DFT results

Sr3Pt3Zn [Cmcm] by r2SCAN meta-GGA → compression modulus 66 GPa
Ga7P6As [R3m] by PET-MAD-S 1.6 (machine-learned potential) → compression modulus 76 GPa
Sc3Al2 [P42/mnm] by r2SCAN meta-GGA → compression modulus 77 GPa
YFeSi [P4/nmm] by r2SCAN meta-GGA → compression modulus 95 GPa
rock-salt LaO [Fm-3m] by r2SCAN meta-GGA → compression modulus 135 GPa
TaNi2Al5 [I4/mmm], at 6 GPa by HSE06 hybrid DFT → compression modulus 175 GPa
C14H28CoN2O16P4 [P-1] by r2SCAN+rVV10 → compression modulus 18 GPa
Ti2PbC [P63/mmc] by r2SCAN meta-GGA → compression modulus 129 GPa